{"compound": "Cr5Co", "space_group": "Cmmm", "method": "DFT-PBEsol", "remark": "doubtful", "longitudinal sound speed in the polycrystalline material [km s⁻¹]": 7.208, "transverse elastic wave velocity in the polycrystal [km s⁻¹]": 3.988, "ΘD (elastic) [K]": 592.4}